First-principles data

B₃AlP₂Sb₂ [P3m1, No. 156] was studied in MACE-MPA-0 (machine-learned potential) (remark: doubtful: it relaxed to a cell whose proportions differ from the given one's by over 8%), where its unit cell volume equals 132.2 Å³ and its number of atoms in the cell equals 8.
BaPdGe₃ [I4mm, No. 107] was studied in LDA, where its unit-cell volume equals 206.3 Å³, its number of atoms in the cell equals 10 and its volume per atom equals 20.63 Å³.
TiMnRh₂ [P4/mmm, No. 123] was studied in r2SCAN, where its unit-cell volume equals 57.88 Å³ and its number of formula units Z equals 1.
Mg₂ZrHfN₄ [P2/m, No. 10] was studied in r2SCAN, where its unit cell volume equals 90.25 Å³ and its number of formula units Z equals 1.
Within PBEsol, Pb2ZrHfO6 [Pmm2] is found to have a cell volume V of 142.1 Å³, a number of atoms in the cell of 10 and a volume per atom of 14.21 Å³.
Within PBE, PbCdSTe [Cm] is found to have a volume of the conventional unit cell of 221.4 Å³ and a number of formula units Z of 2.
Within MACE-MPA-0+D3(BJ) (machine-learned potential), CsNaTa₂O₆ [Fm3̄m, No. 225] is found to have a cell volume of 531.5 Å³ and a number of formula units Z of 4.
Ta₂Si₆C₇Ge [R3m, No. 160] was studied in PBEsol, where its unit-cell volume (hexagonal axes) equals 584.6 Å³ and its number of formula units Z equals 3.
Nb₄AsP₃ [Pmm2, No. 25] was studied in MS-PBEl, where its volume of the unit cell equals 129.6 Å³ and its number of formula units Z equals 1.
Within r²SCAN+rVV10, TlCaScCl6 [P-31c] is found to have a unit cell volume of 533.3 Å³ and a number of atoms in the cell of 18.
Within PBE, RuIrW₂O₁₀ [Cm, No. 8] is found to have a cell volume (Z = 2) of 372.5 Å³.
Ni₂PtAg₅ [Cmmm, No. 65] was studied in EAM (force field), where its unit-cell volume equals 245.0 Å³ and its number of atoms in the cell equals 16.
Within r2SCAN, TiSe [P-6m2] is found to have a cell volume V of 34.20 Å³, a number of atoms in the cell of 2 and a volume per atom of 17.10 Å³.
Within PET-MAD-S 1.6 (machine-learned potential), radium oxide [P6₃mc, No. 186] is found to have a cell volume V (Z = 2) of 113.8 Å³.
Within MACE-MPA-0 (machine-learned potential), La₂YAlO₆ [P4/mmm, No. 123] is found to have a unit-cell volume of 136.5 Å³ and a number of atoms in the cell of 10.
Within MACE-MPA-0 (machine-learned potential), FeCo₃PdNi₃ [P4mm, No. 99] is found to have a volume of the unit cell of 93.89 Å³ and a number of formula units Z of 1.
Within PET-OMat-S (machine-learned potential), Mg₄Mo₂N [I4/mmm, No. 139] is found to have a volume of the unit cell (Z = 2) of 249.7 Å³.
Y₂CoNiIn₄ [Amm2, No. 38] was studied in HISS, where its cell volume V equals 324.9 Å³ and its number of atoms in the cell equals 16.
Fe₂NiPt [P4/mmm, No. 123] was studied in PBE, where its unit cell volume (Z = 1) equals 50.88 Å³.
Within r2SCAN, MoO₃·2H₂O [Cm, No. 8] is found to have a cell volume V of 220.6 Å³ and a number of formula units Z of 2.
CaThV2O8 [C2/c] was studied in r²SCAN+U, where its cell volume V (Z = 8) equals 1365 Å³.
Within r²SCAN+D4, CH₃F₂NOS [P1̄, No. 2] is found to have a volume of the conventional unit cell of 200.9 Å³ and a number of atoms in the cell of 18.
Cs₃Mg₃TaW₃O₁₆ [R3c, No. 161] was studied in r²SCAN+U, where its unit cell volume (hexagonal axes) equals 2856 Å³, its number of formula units Z equals 6 and its volume per atom equals 18.31 Å³.
YSc₃Hf₅Ge₈Se₂₄ [Cm, No. 8] was studied in r²SCAN+D4, where its unit cell volume (82 atoms) equals 2065 Å³.
Within HSE06, Ti₂Ag [I4/mmm, No. 139] is found to have a conventional cell volume (Z = 2) of 102.7 Å³.
Within PBE, SnSeO₅ [Pnma, No. 62] is found to have a conventional cell volume (28 atoms) of 474.8 Å³ and a volume per atom of 16.96 Å³.
GeAsSe [Pnna] was studied in r²SCAN+rVV10, where its conventional cell volume equals 616.8 Å³ and its number of formula units Z equals 8.
CaScCu₂Pb₂ [P3̄m1, No. 164] was studied in vdW-DF3-opt2, where its volume of the unit cell equals 131.0 Å³ and its number of formula units Z equals 1.
C₇H₅Bi [Pc, No. 7] was studied in r²SCAN+D3(BJ), where its unit cell volume equals 310.4 Å³, its number of formula units Z equals 2 and its volume per atom equals 11.94 Å³.
Mg3Pd2In9 [Immm] was studied in r2SCAN, where its unit cell volume equals 637.3 Å³ and its number of formula units Z equals 2.
Ge3Sn2SiN8 [Pm] was studied in PET-MAD-S 1.6 (machine-learned potential), where its unit cell volume (14 atoms) equals 186.8 Å³ and its volume per atom equals 13.35 Å³.
InGaSe3 [P61] was studied in r²SCAN+rVV10, where its unit cell volume equals 798.9 Å³, its number of atoms in the cell equals 30 and its volume per atom equals 26.63 Å³.